Simulation summary

- ScNbIr2Sb2 [Pmn2_1], free carriers (electrons): r2SCAN + SOC (remark: The undoped crystal's own electrons and holes change the coefficient by 10 μV/K or more up to 10¹⁸ per cm³ at 600 K and up to 10¹⁹ at 900 K, and the second set's often at heavier doping and lower temperature too. Those values hang on the gap, and on giving electrons and holes the same relaxation time. HSE06 gives these bands a gap of 0.94 eV) Seebeck coefficient (1e+18 cm⁻³ doping, 600 K) -444 uV/K, Seebeck coefficient (1e+19 cm⁻³ doping, 600 K) -392 uV/K, Seebeck coefficient (1e+20 cm⁻³ doping, 600 K) -207 uV/K, Seebeck coefficient (1e+21 cm⁻³ doping, 600 K) -65 uV/K